Zr3TaNb8 [No. 160] by HSE06 → unit cell volume (hexagonal axes) 702.4 Å³, number of formula units Z 3
Sr2YV3O9 [P1] by PBE+U → unit cell volume 182.4 Å³, number of atoms in the cell 15